Computed values

r²SCAN+rVV10 shifted to the HSE06 gap predicts that Rb4O2Br3 in C2/c has a refractive index at 589 nm normal to the bc plane of 1.56, an index of refraction for b-polarized light (589 nm) of 1.57 and a refractive index for 589 nm light polarised parallel to the c-axis of 1.59. r²SCAN+rVV10 shifted to the HSE06 gap gives NpY2Na3Se6 in C2/m a refractive index at 589 nm normal to the ab plane of 2.34, a refractive index n_a at 589 nm of 2.76 and an index of refraction for b-polarized light (589 nm) of 2.80. r²SCAN shifted to the HSE06 gap gives Y2CaK7B15O30 in R32 a refractive index at 589 nm (E ⊥ c) of 1.54 and a refractive index for 589 nm light polarised parallel to the c-axis of 1.55. r²SCAN+rVV10 shifted to the HSE06 gap predicts that HfSnO3 in R-3 has a refractive index at 589 nm (E ⊥ c) of 2.23 and a refractive index for 589 nm light polarised parallel to the c-axis of 2.08. DFT (PBEsol) gives ordered Cu5Al0.5In0.5 in P-62m (remark: doubtful) a refractive index at 589 nm of 1.006. r²SCAN shifted to the HSE06 gap gives UKO3Br in Cmcm a refractive index n_a at 589 nm of 1.86, an index of refraction for b-polarized light (589 nm) of 1.87 and a refractive index for 589 nm light polarised parallel to the c-axis of 1.97. r²SCAN shifted to the HSE06 gap predicts that PdSnB2O6 in P-1 has a principal refractive index at 589 nm (54° from b) of 1.82, a refractive index n for 589 nm light polarised at 28° to the c axis of 1.96 and a n (λ = 589 nm, E at 21° to a) of 2.09. r²SCAN+U+rVV10 shifted to the HSE06 gap predicts that Cs3MgMn2Cl9 in R3m has a refractive index at 589 nm (E ⊥ c) of 1.75 and a refractive index for 589 nm light polarised parallel to the c-axis of 1.76.